Task: estimate the r²SCAN result for InMg2Sr (P4/nmm, #129).
Answer: plasma energy ħω_p 4.12 eV, rms Fermi velocity ⟨v_F²⟩^(1/2) 6.41 ×10⁵ m/s, resistivity–mean free path product (ρλ) 19.8 ×10⁻¹⁶ Ω m², smallest principal plasma frequency 1.70 eV, maximum plasma frequency 4.90 eV and resistivity scaling figure of merit ρλ for the best axis 14.1 ×10⁻¹⁶ Ω m²

Task: estimate the HSE06 result for Pb2AgBr5 (C2/c, #15).
Answer: theoretical band-gap energy 3.04 eV